First-principles data

- tetragonal AgMnF4 [I4_1md, No. 109]: r2SCAN+U electron effective mass mn* (density of states) 8.8 m_0, NC (300 K) 6.5e+20 cm^-3, spacing of the two lowest conduction bands in the spin channel of the CBM 0.00 eV, spin splitting between the conduction band edges 1.80 eV, effective mass (holes) 3.3 m_0, DOS effective mass m*_DOS (holes) 2.0 m_0
- orthorhombic SrBeTh2N4 [Cmcm, No. 63]: r2SCAN electron effective mass mn* (density of states) 0.65 m_0, NC (300 K) 1.3e+19 cm^-3, energy difference between the first and second conduction bands 0.43 eV, effective mass (holes) 1.4 m_0, DOS effective mass m*_DOS (holes) 3.6 m_0, effective density of states in the valence band at 300 K 1.7e+20 cm^-3